We ran HSE on Li6Ac2O5(O2) (P-1) and found that its calculated least direct gap is 5.26 eV, its calculated band gap with spin-orbit coupling is 5.02 eV and its calculated least direct gap with spin-orbit coupling is 5.20 eV.
When In₇P₅S₃ (No. 160) is calculated with HSE, the calculated least direct gap is 1.54 eV.
When Ca₃Ga₂As₂Te₂ (No. 166) is calculated with HSE, the calculated least direct gap is 0.44 eV and the calculated band gap with spin-orbit coupling is 0.38 eV.
When Bi₇Ta₃O₁₈ (No. 1) is calculated with HSE, the calculated least direct gap is 3.88 eV.
We ran HSE on MnVO₄·H₂O (No. 15) and found that its calculated least direct gap is 3.15 eV.
When KTl₂NpCl₈ (No. 10) is calculated with HSE, the calculated least direct gap is 0.52 eV.
When Rb₂KCeCl₈ (No. 2) is calculated with HSE, the calculated least direct gap is 2.38 eV.
When FrMgNiF₆ (No. 74) is calculated with HSE, the calculated least direct gap is 3.12 eV and the calculated band gap with spin-orbit coupling is 3.12 eV.
When EuSbO₂Cl (No. 63) is calculated with r²SCAN, the calculated least direct gap is 0.58 eV and the calculated band gap with spin-orbit coupling is 0.32 eV.
When CsGaBr4 (Pnma) is calculated with HSE, the calculated least direct gap is 4.74 eV and the calculated band gap with spin-orbit coupling is 4.67 eV.
We ran HSE on NaSrBiO₃ (No. 11) and found that its calculated least direct gap is 3.47 eV, its calculated band gap with spin-orbit coupling is 3.02 eV and its calculated least direct gap with spin-orbit coupling is 3.20 eV.
When C14H12CdO7 (Ima2) is calculated with HSE, the calculated least direct gap is 4.30 eV and the calculated band gap with spin-orbit coupling is 4.28 eV.
We ran HSE on Ca₂GeS₄ (No. 4) and found that its calculated least direct gap is 3.53 eV and its calculated band gap with spin-orbit coupling is 3.53 eV.
We ran HSE on V₂O₃(SeO₄)₂ (No. 15) and found that its calculated least direct gap is 3.74 eV and its calculated band gap with spin-orbit coupling is 3.74 eV.
When InSiS₃ (No. 162) is calculated with HSE, the calculated least direct gap is 2.93 eV and the calculated band gap with spin-orbit coupling is 2.12 eV.
We ran HSE on Ag₂OF₂ (No. 119) and found that its calculated least direct gap is 1.64 eV.
We ran HSE on Ba₃Y₂UO₉ (No. 164) and found that its calculated least direct gap is 3.66 eV, its calculated band gap with spin-orbit coupling is 3.55 eV and its calculated least direct gap with spin-orbit coupling is 3.55 eV.
When CsPbBi (No. 20) is calculated with HSE, the calculated least direct gap is 1.30 eV and the calculated band gap with spin-orbit coupling is 0.94 eV.
When BaTiO3 (P21/m) is calculated with HSE, the calculated least direct gap is 5.41 eV and the calculated band gap with spin-orbit coupling is 5.27 eV. Measurements on BaTiO3 (P4mm) find a smallest direct gap of 3.05 eV (298 K, optical absorption) and a band gap of 3.3 eV (n-type).
When MgAl2TeS6 (C2/c) is calculated with HSE, the calculated least direct gap is 2.46 eV, the calculated band gap with spin-orbit coupling is 2.29 eV and the calculated least direct gap with spin-orbit coupling is 2.40 eV.
We ran HSE on Fr₂SrCdAt₆ (No. 164) and found that its calculated least direct gap is 2.31 eV.
When RbKAgCl₃ (No. 11) is calculated with HSE, the calculated least direct gap is 4.11 eV and the calculated band gap with spin-orbit coupling is 4.07 eV.
We ran r²SCAN on KClF (No. 139) and found that its calculated least direct gap is 3.26 eV.
When Ba₄AsPCl₂ (No. 10) is calculated with HSE, the calculated least direct gap is 1.71 eV and the calculated band gap with spin-orbit coupling is 1.69 eV.
We ran r2SCAN+U on CeMn(AsO₄)₂ (No. 119) and found that its calculated least direct gap is 1.63 eV.
When RhSi3As2 (P1) is calculated with HSE, the calculated least direct gap is 1.31 eV and the calculated band gap with spin-orbit coupling is 0.90 eV.
We ran HSE on C6H18N4O7S2 (P-1) and found that its calculated least direct gap is 5.48 eV and its calculated band gap with spin-orbit coupling is 5.44 eV.
When Cs₃CaSn₂F₉ (No. 164) is calculated with HSE, the calculated least direct gap is 4.32 eV, the calculated band gap with spin-orbit coupling is 3.86 eV and the calculated least direct gap with spin-orbit coupling is 4.04 eV.
When Gd₂Mo₄O₁₅ (No. 2) is calculated with HSE, the calculated least direct gap is 3.84 eV.
We ran HSE on C₃₄H₂₈Cl₄Cu₂N₂O₈ (No. 2) and found that its calculated least direct gap is 4.01 eV.
When LaCuF6 (R-3m) is calculated with HSE, the calculated least direct gap is 4.01 eV.
We ran HSE on C30H34O8 (C2) and found that its calculated least direct gap is 5.46 eV and its calculated band gap with spin-orbit coupling is 5.42 eV.